silicon dioxide (SiO<sub>2</sub>) [C222<sub>1</sub>], holes; r²SCAN + SOC; Seebeck coefficient at 900 K (doping 1e+18 per cm³): 819 μV/K; Seebeck coefficient at 900 K (doping 1e+19 per cm³): 621 μV/K; Seebeck coefficient at 900 K (doping 1e+20 per cm³): 423 μV/K; Seebeck coefficient at 900 K (doping 1e+21 per cm³): 228 μV/K